We ran r2SCAN+rVV10 on TlErS2 (space group R-3m) and found that its vibrational free energy at 50 K is 26 meV atom⁻¹, its vibrational free energy at 100 K is 19 meV atom⁻¹, its vibrational free energy at 200 K is -6 meV atom⁻¹, its vibrational free energy at 298 K is -42 meV atom⁻¹, its vibrational free energy at 600 K is -197 meV atom⁻¹ and its vibrational free energy at 1000 K is -461 meV atom⁻¹.

We ran r2SCAN on orthorhombic CaCuAs$_{2}$ (space group Cmcm, orthorhombic) and found that its Ca 3d partial density of states at the Fermi level per eV per Ca atom is 0.13, its Cu 3d partial density of states at the Fermi level per eV per Cu atom is 0.13, its As 4s partial density of states at the Fermi level per eV per As atom is 0.032 and its As 4p partial density of states at the Fermi level per eV per As atom is 0.35.

When a molybdenum vacancy in orthorhombic MoFe$_{2}$P$_{12}$ (space group Pbcn, orthorhombic) (at the chemical potential limit most favorable to the defect) is calculated with r2SCAN with HSE06 band edges (remark: further charges may be stable), the formation energy in the -1 charge state with the Fermi level at the valence band maximum is 4.10 eV, the formation energy in the -2 charge state with the Fermi level at the valence band maximum is 4.90 eV and the formation energy in the -3 charge state with the Fermi level at the valence band maximum is 6.02 eV.

When Ba$_{3}$Nb$_{2}$O$_{8}$(0001) deposited on SnF$_{3}$(111) is calculated with r2SCAN+rVV10, the work of separation W$_{sep}$ is 1.23 J/m², the minimum interfacial distance is 2.11 Å and the interface dipole potential is -2.61 eV.